Simulation summary

At the r²SCAN+rVV10 with HSE06 band edges level, a P$\bar{3}$m1 ZrSe$_2$(0001)/I4$_1$/amd HfSiO$_4$(101) junction, fit 2 shows a valence offset (film less substrate) of 0.901 eV and a conduction offset (film less substrate) of -5.54 eV.

According to r²SCAN+rVV10 with HSE06 band edges, I4/mmm Ba2ZrO4(110) on C2/c Ta2O5(100) has a valence offset (film less substrate) of 0.59 eV and a conduction offset (film less substrate) of 0.51 eV.

At the r²SCAN+rVV10 with HSE06 band edges level, P-3m1 MgBr2(0001) on Cmce P(010) shows a valence offset (film less substrate) of -3.31 eV and a conduction offset (film less substrate) of 1.75 eV.

According to r²SCAN+rVV10 with HSE06 band edges, a P6$_3$/mmc MoS$_2$(0001)/I4/mmm Ba$_2$ZrS$_4$(110) junction has a valence offset (film less substrate) of 0.49 eV and a conduction offset (film less substrate) of 0.57 eV.

According to r²SCAN+rVV10 with HSE06 band edges, Fd-3m Si(111) on Cm AlGa3N4(010) [wurtzite (11-20)] has a valence offset (film less substrate) of 2.19 eV and a conduction offset (film less substrate) of -0.42 eV.

At the r²SCAN+rVV10 with HSE06 band edges level, a P2$_1$/m Bi$_2$In$_4$S$_9$(001)/R$\bar{3}$m KLaO$_2$(10$\bar{1}$4) junction shows a valence offset (film less substrate) of 0.46 eV and a conduction offset (film less substrate) of -2.37 eV.

At the r²SCAN+rVV10 with HSE06 band edges level, an I4/m Ba$_2$CaWO$_6$(112)/C2/m SrBi$_2$O$_4$(100) junction shows a valence offset (film less substrate) of -0.57 eV and a conduction offset (film less substrate) of 0.14 eV.

According to r²SCAN+rVV10 with HSE06 band edges, a Pbam Bi$_2$Al$_4$O$_9$(010)/R$\bar{3}$m Bi$_2$GeTe$_4$(0001) junction has a valence offset (film less substrate) of -1.23 eV and a conduction offset (film less substrate) of 2.28 eV.

According to r²SCAN+rVV10 with HSE06 band edges, a P2$_1$/c La$_2$Si$_2$O$_7$(001)/I$\bar{4}$2d CaGeN$_2$(101) junction has a valence offset (film less substrate) of -2.89 eV and a conduction offset (film less substrate) of 0.05 eV.

According to r²SCAN+rVV10 with HSE06 band edges, a Fddd Sc$_2$S$_3$(001)/P$\bar{3}$m1 Mg$_3$Nb$_6$O$_{11}$(11$\bar{2}$0) junction has a valence offset (film less substrate) of -1.42 eV and a conduction offset (film less substrate) of -0.67 eV.

At the r²SCAN+rVV10 with HSE06 band edges level, Pmn21 Cu2HgSiS4(110) on R-3m CuInO2(01-12) shows a valence offset (film less substrate) of 0.308 eV and a conduction offset (film less substrate) of 0.262 eV.

At the r²SCAN+rVV10 with HSE06 band edges level, a P4/nmm BiOCl(001)/P4/nmm TmOI(001) junction (remark: 4f levels left out) shows a valence offset (film less substrate) of -1.57 eV and a conduction offset (film less substrate) of -2.22 eV.

At the r²SCAN+rVV10 with HSE06 band edges level, R32 Ga7Te10(01-12) on P4/mmm K2PdCl4(201) shows a valence offset (film less substrate) of 1.79 eV and a conduction offset (film less substrate) of 0.23 eV.

According to r²SCAN+rVV10 with HSE06 band edges, a P4$_2$/nmc ZrO$_2$(100)/Pc Ag$_2$ZnSiO$_4$(010) junction has a valence offset (film less substrate) of -0.98 eV and a conduction offset (film less substrate) of 2.53 eV.

According to HSE, a Fd$\bar{3}$m Si(110)/I$\bar{4}$2d AgAlS$_2$(110) junction (remark: this method missed its lab check) has a valence offset (film less substrate) of 1.71 eV and a conduction offset (film less substrate) of -0.35 eV.

According to r²SCAN+rVV10 with HSE06 band edges, F-43m BeSe(100) on I41/a CaWO4(001) has a valence offset (film less substrate) of 3.60 eV and a conduction offset (film less substrate) of 1.35 eV.

According to r²SCAN+rVV10 with HSE06 band edges, P63mc AlN(10-10) on Cmc21 Al4CO4(110) has a valence offset (film less substrate) of -0.08 eV and a conduction offset (film less substrate) of 0.36 eV.

At the r²SCAN+rVV10 with HSE06 band edges level, P63/mmc MoSe2(0001) on F-43m InAs(111)A shows a valence offset (film less substrate) of -0.84 eV and a conduction offset (film less substrate) of 0.27 eV.

At the r²SCAN+rVV10 with HSE06 band edges level, F-43m NbFeSb(110) on Pnma PbBi2S4(001) shows a valence offset (film less substrate) of 0.71 eV.

According to r²SCAN+rVV10 with HSE06 band edges, a P6$_3$/mmc MgMoN$_2$(0001)/Fddd Ag$_2$SO$_4$(001) junction has a valence offset (film less substrate) of 2.08 eV and a conduction offset (film less substrate) of 0.195 eV.

At the r²SCAN+rVV10 with HSE06 band edges level, an I$\bar{4}$2d CuGaSe$_2$(110)/Fd$\bar{3}$m Si(100) junction, fit 3 shows a valence offset (film less substrate) of -0.126 eV and a conduction offset (film less substrate) of 0.122 eV.

At the r²SCAN+rVV10 with dielectric-dependent hybrid r²SCAN band edges level, a P$\bar{4}$m2 CdZnTe$_2$(001) [zincblende (100)]/I$\bar{4}$2d CuAlTe$_2$(001) junction, fit 2 (remark: not checked against measurements) shows a valence offset (film less substrate) of -0.41 eV and a conduction offset (film less substrate) of -0.84 eV.

According to r²SCAN+rVV10 with HSE06 band edges, P42/nmc HgI2(001) on I-42d CdSnAs2(110), fit 2 has a valence offset (film less substrate) of -1.28 eV and a conduction offset (film less substrate) of 0.300 eV.

At the r²SCAN+rVV10 with HSE06 band edges level, a F$\bar{4}$3m AlAs(100)/P$\bar{4}$m2 Ga$_2$AsP(001) [zincblende (100)] junction, fit 4 (remark: not checked against measurements) shows a valence offset (film less substrate) of -0.39 eV and a conduction offset (film less substrate) of -0.17 eV.